First-principles data

Compound; Space group; Method; Formation energy [eV per atom]; lab value
zirconium oxide; Pnma, #62; r2SCAN; -3.64; ZrO2 (phase not stated): formation enthalpy = -1098.2 kJ/mol, or -3.794 eV/atom